Calculated properties

crystal  space group  theory  remark  result
LuMn2Si2  I4/mmm  DFT-LDA  other calculations of this phase find no net moment  total spin moment per formula unit 3.17 μB
Cu2Ta4O11  P-1  r2SCAN meta-GGA  -  total magnetic moment per formula unit 0.00 μB
MgZnGe  Pnma  r2SCAN+rVV10  -  total spin moment per formula unit 0.00 μB
TiO(OH)$_2$  Pbam  r2SCAN meta-GGA  -  net magnetic moment 0.00 μB/formula unit